DFT results

Al1 Ta1 (space group Cmmm, orthorhombic) by r2SCAN meta-GGA → total EPC strength λ 0.256, electron mean free path at 300 K 15.71 nm
Mo1 Rh1 Zr2 (space group Fm-3m, cubic) by r2SCAN meta-GGA → total EPC strength λ 0.345, electron mean free path at 300 K 8.605 nm